DFT results

compound & space group & theory & result \\
\hline
Ti2Au2AlIn & Amm2 & r2SCAN+D3(BJ)+SOC & volume of the unit cell 203.7 Å³; number of atoms in the cell 12 \\
Cd5MgS4Te2 & P1, #1 & HSE06 & volume of the unit cell 335.6 Å³; number of formula units Z 1 \\
NdCuAl & P-62m & PBEsol & volume of the unit cell (Z = 3) 174.0 Å³ \\
In3PAs2 & P3m1, #156 & GFN1-xTB (tight binding) & volume of the unit cell (Z = 1) 165.1 Å³ \\
CrFePd6 & I4mm & SevenNet-0 (machine-learned potential) & volume of the unit cell 236.9 Å³; number of atoms in the cell 16; volume per atom 14.81 Å³ \\
TaW6 & Fmmm & GFN1-xTB (tight binding) & volume of the unit cell 476.6 Å³; number of formula units Z 4 \\
Mg4KSb3 & P4/mmm, #123 & PET-MAD-S 1.6+D3(BJ) (machine-learned potential) & volume of the unit cell (Z = 1) 235.6 Å³ \\
YB6 & Pm-3m, #221 & PBEsol & volume of the unit cell 67.78 Å³; number of atoms in the cell 7; volume per atom 9.683 Å³ \\
PtCu2SiSe4 & I-42m, #121 & HSE06 & volume of the unit cell 339.8 Å³; number of atoms in the cell 16 \\
Nb2Zr2CN3 & P4mm, #99 & PBEsol & volume of the unit cell (Z = 1) 90.37 Å³ \\
Nb2HfN3 & P-3m1, #164 & PBEsol & volume of the unit cell (6 atoms) 64.64 Å³ \\
NbP2 & C2/m & HSE06 & volume of the unit cell (12 atoms) 188.8 Å³ \\
BaBePH & P3m1 & PET-MAD-S 1.6 (machine-learned potential) & volume of the unit cell 69.19 Å³; number of formula units Z 1; volume per atom 17.30 Å³ \\
AlCuAg2 & P4/mmm, #123 & HSE06 & volume of the unit cell 62.05 Å³; number of atoms in the cell 4 \\
Cd3Se2Te & P3m1, #156 & PET-OMat-S (machine-learned potential) & volume of the unit cell 191.9 Å³; number of atoms in the cell 6 \\
CoFe & Cm, #8 & r2SCAN & volume of the unit cell (12 atoms) 136.7 Å³; volume per atom 11.39 Å³ \\
Pd3SmSe4 & Pm-3n, #223 & r2SCAN & volume of the unit cell (Z = 2) 346.1 Å³ \\
Zn5PtZr6 & Immm, #71 & r2SCAN & volume of the unit cell (24 atoms) 442.3 Å³ \\
TiSc2Mg & P4/mmm, #123 & r2SCAN & volume of the unit cell (4 atoms) 88.36 Å³ \\
K4OBr2 & I4/mmm & r2SCAN+D4 & volume of the unit cell 431.6 Å³; number of atoms in the cell 14 \\
Ga3Ru & P42/mnm, #136 & r2SCAN & volume of the unit cell (16 atoms) 280.8 Å³; volume per atom 17.55 Å³ \\
CaZnO2 & Cmmm & r2SCAN & volume of the unit cell 243.1 Å³; number of atoms in the cell 16 \\
Au6PdCa & P4/mmm, #123 & r2SCAN & volume of the unit cell 144.8 Å³; number of atoms in the cell 8; volume per atom 18.10 Å³ \\
MgY3La3S8 & R-3m, #166 & r2SCAN & volume of the unit cell (hexagonal axes, 45 atoms) 1089 Å³; volume per atom 24.20 Å³ \\
CrCu2KCl8 & P-1, #2 & r2SCAN+U+rVV10 & volume of the unit cell 288.4 Å³; number of formula units Z 1 \\
Sc2Se2Te & Immm, #71 & LDA & volume of the unit cell (10 atoms) 248.8 Å³ \\
CaO & F-43m & AM05 & volume of the unit cell (8 atoms) 140.2 Å³ \\
HgCu2PbS4 & I-42m, #121 & HSE06 & volume of the unit cell (16 atoms) 356.0 Å³ \\
ScLuSi & I4/mmm, #139 & r2SCAN & volume of the unit cell (Z = 4) 261.1 Å³ \\
RuHf2 & P4/mmm, #123 & PBEsol & volume of the unit cell (Z = 2) 108.5 Å³ \\
VMgN2 & R-3m, #166 & r2SCAN & volume of the unit cell (hexagonal axes) 110.5 Å³; number of atoms in the cell 12; volume per atom 9.210 Å³ \\
AlGaP2 & P-4m2, #115 & GFN1-xTB (tight binding) & volume of the unit cell 87.64 Å³; number of formula units Z 1 \\